Calculated properties

DFT (PBEsol) run on K2SiAs2 (Ibam, No. 72) finished: volume of the conventional unit cell = 579.2 Å³, number of atoms in the cell = 20
r2SCAN meta-GGA run on MnMo3B4 (Pm, No. 6) finished: volume of the conventional unit cell (Z = 1) = 80.16 Å³